Calculations on FeIr₂Nb (Cmcm) with PBEsol+DMFT yield a Sommerfeld coefficient of 13.680 mJ/(mol K²). With PBEsol+DMFT, we obtain for N₃Ta₂Ti₂ (I4/mmm) a Sommerfeld coefficient of 9.212 mJ/(mol K²). With PBEsol+DMFT, we obtain for ordered NbSe₁.₅Te₀.₅ (P6̄m2) a Sommerfeld coefficient of 10.296 mJ/(mol K²). Calculations on AlCuNiZr (F4̄3m) with PBEsol+DMFT yield a Sommerfeld coefficient of 4.500 mJ/(mol K²). With PBEsol+DMFT, we obtain for BNi₆Sn₂ (Fm3̄m) a Sommerfeld coefficient of 14.814 mJ/(mol K²). With PBEsol+DMFT, we obtain for Hf₅N₅Ti (C2/m) a Sommerfeld coefficient of 9.98 mJ/(mol K²). With PBEsol+DMFT, we obtain for CuAl2-type iron digermanide (FeGe2) (uniaxial strain ∥ [001]: -2.4%, transverse dimensions constant) a Sommerfeld coefficient of 31.83 mJ/(mol K²). With PBEsol+DMFT, we obtain for Fe₃Hf₂IrTi₂ (P4mm) (superlattice, 2/2 stacking) a Sommerfeld coefficient of 23.016 mJ/(mol K²).